{"compound": "Ca3AlN3", "space_group": "Cmce", "system": "at 600 K", "method": "DFT-r2SCAN", "frequency at which the normalised accumulated lattice thermal conductivity reaches 50% [cm-1]": 73, "frequency at which the normalised accumulated lattice thermal conductivity reaches 90% [cm-1]": 236}
{"compound": "NiAuF", "space_group": "Pmn2_1", "method": "DFT-r2SCAN", "largest sphere-integrated spin magnetic moment [μB]": 1.38, "average spin splitting in the highest 1 eV of occupied states [eV]": 0.036, "average spin splitting in the lowest 1 eV of unoccupied states [eV]": 0.076, "max. current spin polarization P_max [%]": 17, "energy of the lowest competing magnetic order relative to the lowest altermagnetic order [meV per magnetic atom]": 16}
{"compound": "C14H12N2O3S", "space_group": "P-1", "method": "r2SCAN+rVV10", "average Bader volume of C [Å^3]": 10.2, "average Bader volume of H [Å^3]": 6.0, "average Bader volume of O [Å^3]": 17.2, "average Bader volume of N [Å^3]": 13.0, "average Bader volume of S [Å^3]": 5.8}
{"compound": "C12H12Br4CuN2", "space_group": "P-1", "method": "r2SCAN+rVV10", "shear modulus [GPa]": 5.5, "elastic modulus [GPa]": 14.3, "ν": 0.29, "crystallographic density Dx [g cm⁻³]": 2.49, "bulk modulus of elasticity [GPa]": 11.2, "A^U": 3.9}